Calculated properties

1. V3Sb on top of AlGaN2(10-10): r²SCAN with HSE06 band edges (remark: this method failed its lab check) electron barrier 1.21 eV, hole barrier 2.98 eV
2. TiNa2KF6 (P1): HSE06 sizes of the largest moments within atomic spheres (Ti) 0.72 μB
3. NaCo2F5 (Cmcm): r²SCAN+U elastic constant (C44) 20.1 GPa, elastic constant (C55) 18.9 GPa, elastic constant (C66) 20.6 GPa
4. sinoite (disilicon dinitride oxide), sulfur substituting for oxygen (SO): r²SCAN with HSE06 band edges transition level above valence band (+1/0) 0.81 eV, transition level below conduction band (+1/0) 5.79 eV, transition level above valence band (0/-2) 5.97 eV, transition level below conduction band (0/-2) 0.64 eV
5. Ag6Au3Sn (P21/m): r2SCAN resistivity times mean free path along worst axis 16.7 ×10⁻¹⁶ Ω m²
6. Ti4Te5S3 (Cm), on the lattice of Hf4Te5S3: LDA (remark: doubtful: the average over energy may be far from the value at the Fermi level itself, and can even change the other way) density of states within about 0.4 eV of the Fermi level 0.513 states/eV per atom
7. smirnite (Bi2O5Te), tin substituting for bismuth (SnBi), multiplicity 4, Wyckoff letter c, fractional position 0.38, 0.25, 0.48: HSE06 transition level above valence band (+1/-1) 2.25 eV, transition level below conduction band (+1/-1) 0.89 eV
8. monoclinic vaterite (calcium carbonate) (C2/c): r2SCAN (remark: has imaginary modes) most imaginary phonon frequency -62 cm-1, highest phonon frequency 1573 cm-1
9. SnBi2Tl2S6 (P-31m): r²SCAN+rVV10 distance to the next valence band 1.08 eV
10. InTiNbO6 (P-31c): r2SCAN (remark: has imaginary modes; without LO-TO splitting) highest zone-center phonon 740 cm⁻¹
11. In2PdLa2 (C2/m): r2SCAN reflectance (450 nm) 46 %, reflectance (550 nm) 51 %, reflectance (633 nm) 54 %, reflectance (650 nm) 54 %
12. Cd2EuSb2 (P-3m1): PBEsol volume 28.4 Å³ per atom